Calculated properties

YPt2In7 (I4/mmm) / r²SCAN / energy above the convex hull 59 meV/atom / E_coh per atom 3.76 eV/atom / density of states at the Fermi level 0.37 per eV per atom / γ_bare 8.8 mJ/(mol K²) / theoretical density 9.17 g/cm³ / ΔE_f with SOC -0.517 eV/atom
Zr₃Co₂In₃ (P6̄2m, hexagonal) / r²SCAN / energy above the convex hull 0.0 meV/atom / E_coh per atom 4.61 eV/atom / density of states at the Fermi level 0.50 per eV per atom / γ_bare 9.44 mJ/(mol K²) / theoretical density 8.01 g/cm³
Ti3C2N (Immm) / PBEsol+DMFT / linear specific heat coefficient γ 3.888 mJ/(mol K²)
Cr₃GeC (Cmcm, orthorhombic) / r²SCAN / energy above the convex hull 0.0 meV/atom / E_coh per atom 4.43 eV/atom / density of states at the Fermi level 0.45 per eV per atom / γ_bare 5.30 mJ/(mol K²) / theoretical density 6.77 g/cm³
ScPd₁₂Sn₃ (P4/mmm, tetragonal) / r²SCAN / energy above the convex hull 0.0 meV/atom / E_coh per atom 4.53 eV/atom / density of states at the Fermi level 0.18 per eV per atom / γ_bare 6.9 mJ/(mol K²) / theoretical density 10.93 g/cm³ / ΔE_f with SOC -0.589 eV/atom
UReB₄ (Cmmm, orthorhombic) / r²SCAN / energy above the convex hull 0.0 meV/atom / density of states at the Fermi level 0.33 per eV per atom / γ_bare 4.74 mJ/(mol K²) / theoretical density 12.55 g/cm³ / ΔE_f with SOC -0.595 eV/atom
melt-quenched amorphous SiCNH (atomic ratio Si:C:N:H = 46:25:19:10, mass density 2.580 g cm⁻³) / r²SCAN+rVV10 (remark: a learned potential made the glass) / vibrational entropy at room temperature 1.27 k_B per atom / E_ZPE 112 meV/atom
Mg₂ZnSb₂ (Ibam, orthorhombic) / r²SCAN / vibrational entropy at 50 K 31.5 J/(mol K) / vibrational entropy at 100 K 81.5 J/(mol K) / vibrational entropy at 200 K 154.5 J/(mol K) / vibrational entropy at 298 K 201.5 J/(mol K) / vibrational entropy at 600 K 287.0 J/(mol K) / vibrational entropy at 1000 K 350.0 J/(mol K)
PrCuSn₂ (Cmcm, orthorhombic) / r²SCAN (remark: 4f levels left out) / energy above the convex hull 24 meV/atom / density of states at the Fermi level 0.19 per eV per atom / γ_bare 1.76 mJ/(mol K²) / theoretical density 7.68 g/cm³ / ΔE_f with SOC -0.536 eV/atom
Cr₂Rh₂C (R3̄m, rhombohedral), (101̄1) surface plane, 4.7 Å thick layer / PBEsol+DMFT / linear specific heat coefficient γ 21.720 mJ/(mol K²)
Ru5Rh (Cm) / r²SCAN / energy above the convex hull 7 meV/atom / E_coh per atom 6.15 eV/atom / density of states at the Fermi level 0.82 per eV per atom / γ_bare 11.58 mJ/(mol K²) / theoretical density 12.45 g/cm³
LaScCu₂ (R3̄m, rhombohedral) / r²SCAN / energy above the convex hull 62 meV/atom / E_coh per atom 4.09 eV/atom / density of states at the Fermi level 0.60 per eV per atom / γ_bare 5.68 mJ/(mol K²) / theoretical density 5.91 g/cm³